Calculated properties

| Compound | Space group | Method | Result |
|---|---|---|---|
| In3GeO6 | R-3 | r²SCAN | intrinsic (phonon-limited) resistivity along the easy transport direction at 300 K 21.66 micro-ohm cm |
| intermetallic Fe4Ni | R-3m | PBEsol | intrinsic (phonon-limited) resistivity along the easy transport direction at 300 K 5.89 micro-ohm cm; average phonon-limited current spin polarization 88 %; magnitude of the mean phonon-limited current spin polarization 88 %; maximum spin polarization of the phonon-limited current over all directions 89 % |